DFT (r2SCAN) predicts that La2MnPt4Ga3 (P-4m2) has a magnitude of e²qQ/h at the Mn site of 9.72 MHz and a highest ν_NQR(Mn) of 2.92 MHz.

r2SCAN+rVV10 predicts that CsK2AgS2 (Pnnm) has a magnitude of e²qQ/h at the K site of 1.51 MHz, a highest ν_NQR(K) of 0.784 MHz, an electric field gradient (EFG) Vzz at silver nuclei of -24.9 ×10²¹ V/m², an electric field gradient asymmetry η at the silver nucleus of 0.00, an electric field gradient (EFG) Vzz at sulfur nuclei of 7.47 ×10²¹ V/m² and an electric field gradient asymmetry η at the sulfur nucleus of 0.06.

DFT (r2SCAN) predicts that Cr4ZnGeC2 (P-6m2) has a magnitude of e²qQ/h at the Ge site of 94.4 MHz, a highest ν_NQR(Ge) of 15.7 MHz, an electric field gradient (EFG) Vzz at carbon nuclei of 0.10 ×10²¹ V/m² and an electric field gradient asymmetry η at the carbon nucleus of 0.00.

r2SCAN+rVV10 predicts that SrZnSb2 (Pnma) has a magnitude of e²qQ/h at the Zn site of 3.87 MHz and a highest ν_NQR(Zn) of 1.13 MHz.